Calculated properties

When Ag6SeSF2 in P1 is calculated with DFT-r2SCAN, the electron–LO-phonon coupling constant α_e is 1.19, the polaron binding energy E_pol (electron) is 22 meV, the electron polaron mass is 0.49 m_e and the average LO phonon energy is 18 meV.
When HfZrTiRh in Imm2 is calculated with DFT-r2SCAN, the abs(m_spin) on Ti (SOC) is 0.65 μ_B.
When a H interstitial in MgS2O7 in P-1 is calculated with DFT-HSE06, the (+/−) CTL above the VBM is 3.40 eV and the (+/−) CTL below the CBM is 4.47 eV.
We ran r2SCAN+rVV10 on La2BiAs3 in Imm2 and found that its size of the Bi NMR quadrupolar coupling C_Q is 270 MHz and its highest ν_NQR(Bi) is 44.6 MHz.
We ran DFT-r2SCAN on IrPt2Ge4 in C2/m and found that its lightness in the CIE L*a*b* color space is 78, its a* value is 0.00, its CIELAB yellow-blue coordinate b* is 5 and its C* is 5.
We ran DFT-r2SCAN on Ta3Nb5 in P4/mmm and found that its single-crystal elastic constant C11 is 259 GPa, its single-crystal elastic constant C12 is 147 GPa, its single-crystal elastic constant C13 is 146 GPa, its single-crystal elastic constant C33 is 260 GPa, its single-crystal elastic constant C44 is 32.2 GPa and its single-crystal elastic constant C66 is 35.4 GPa.
We ran DFT-r2SCAN on FrPdF5 in Imma and found that its E above hull is 48 meV atom⁻¹, its ρ_calc is 5.07 g/cm3 and its formation energy with SOC is -1.936 eV per atom.
When Sc3Ir2CuAl3 in P-62m is calculated with DFT-r2SCAN, the ε″ (interband, 0.5 eV) is 49, the ε″ (interband, 0.75 eV) is 42, the ε″ (interband, 1 eV) is 42, the ε″ (interband, 1.25 eV) is 28, the ε″ (interband, 1.5 eV) is 22 and the ε″ (interband, 2 eV) is 22.
When Pd14PtTe in Amm2 is calculated with DFT-r2SCAN, the abs(m_spin) on Pt (SOC) is 0.14 μ_B and the total spin magnetic moment with spin-orbit coupling is 2.78 μB per formula unit.
We ran DFT-r2SCAN on Ti4TaIn3 in I4/mmm and found that its bulk modulus is 120 GPa.
When Ti4Co3IrBi4 in P-43m is calculated with DFT-PBEsol, the lowest photon energy hν with α ≥ 10 μm⁻¹ is 1.545 eV, the optical reflectivity at a wavelength of 589 nm is 61.81 %, the extinction coefficient κ (λ = 589 nm) is 4.095, the n at 193 nm is 1.555 and the extinction coefficient κ (λ = 193 nm) is 2.137.
We ran DFT-r2SCAN on Ta3V7Si6 in Cm and found that its heat of formation is -0.6 eV per atom.
When a neutral As vacancy defect in GeAsSe in Pnna (As-rich) is calculated with r2SCAN+rVV10, the E_f (unrelaxed) is 2.81 eV and the ΔM_tot is 1 μ_B.
We ran DFT-r2SCAN on Mg3Zn4 in P63/m and found that its lightness in the CIE L*a*b* color space is 94, its a* value is 0.00, its CIELAB yellow-blue coordinate b* is 0.00 and its C* is 0.00.
We ran r2SCAN+rVV10 on cubic FeNi3(100) grown on orthorhombic Ag2BaSnS4(001) and found that its shortest interatomic distance across the interface is 2.14 angstrom and its interfacial dipole is -0.0266 eV.
We ran DFT-r2SCAN on the (211) surface of HoVB4 in Pbam and found that its workfunction is 4.0 eV.